First-principles data

formula, space group, functional, upper limit of the phonon spectrum [cm⁻¹], mean phonon frequency [cm⁻¹], Debye temperature from the mean phonon frequency [K], width of the largest phonon bandgap [cm⁻¹], energy of zero-point lattice vibrations [meV per atom], isochoric specific heat capacity (298 K) [J/(g K)]
Ti5TaC6, C2/m, r2SCAN, 765, 437, 839, 68, 81.3, 0.419